Calculations on Hf5Ru8In5 (space group I4/m) with r²SCAN yield a bulk modulus of 151 GPa. Calculations on Sr5Ge2Te2 (space group Cmce) with r2SCAN+rVV10 yield a bulk modulus of 38 GPa. Calculations on barium calcium tin oxide (Ba4CaSn3O12) (space group Im-3m) with r²SCAN yield a bulk modulus of 123 GPa. Calculations on barium lanthanum titanium oxide (Ba13La2Ti16O48) (space group R3m) with r²SCAN yield a bulk modulus of 120 GPa. Calculations on ruthenium vanadium oxide (RuVO4) (space group P-42_1m) with r²SCAN yield a bulk modulus of 245 GPa. Calculations on titanium tungsten boride (TiWB) (space group Cmcm) with PBEsol yield a bulk modulus of 254 GPa. With r²SCAN, we obtain for delafossite AgScO2 (space group R-3m) a bulk modulus of 137 GPa. Calculations on La2ScAu2 (space group P4/mbm) with r²SCAN yield a bulk modulus of 68 GPa. Calculations on magnesium hafnium palladium antimonide (Mg8HfPd40Sb7) (space group I4/mmm) with r²SCAN yield a bulk modulus of 140 GPa. With PBEsol, we obtain for titanium platinum lead silicide (Ti4Pt4Pb3Si) (space group Amm2) a bulk modulus of 143 GPa. With r²SCAN, we obtain for GeHfO5Sr (space group C2/c) a bulk modulus of 112 GPa. With r²SCAN, we obtain for CuO6SrTe (space group P312) a bulk modulus of 99 GPa. Calculations on CsRbCa2Bi2 intermetallic (space group P4mm) with PBEsol yield a bulk modulus of 17 GPa. With r²SCAN, we obtain for Rh2MoGa intermetallic (space group P4/mmm) a bulk modulus of 252 GPa. With r²SCAN, we obtain for AsBePSi (space group I2_12_12_1) a bulk modulus of 91 GPa. With r2SCAN+rVV10, we obtain for H2O14PdS4 (space group P2_1/c) a bulk modulus of 25 GPa. With r²SCAN, we obtain for iridium boride (IrB3) (space group P6_3/mmc) a bulk modulus of 299 GPa. Calculations on Ga4SbAs3 (space group P63mc) (on the lattice of Ga4SbP3) with r²SCAN yield a bulk modulus of 98 GPa. Calculations on titanium vanadium selenide (TiVSe3) (space group R-3) with r²SCAN yield a bulk modulus of 73 GPa. With r2SCAN+rVV10, we obtain for FNSi2Sr6 (space group Fm-3m) a bulk modulus of 46 GPa. Calculations on Sc4ZnIn3 intermetallic (space group Im-3m) with r²SCAN yield a bulk modulus of 75 GPa. Calculations on Sc3CoPd2 (space group P4/mmm) with r²SCAN yield a bulk modulus of 114 GPa. With r2SCAN+rVV10, we obtain for C24H24MnN6O8S2 (space group P-1) a bulk modulus of 26 GPa. Calculations on hafnium arsenide (Hf5As4) (space group I4/m) with r²SCAN yield a bulk modulus of 99 GPa.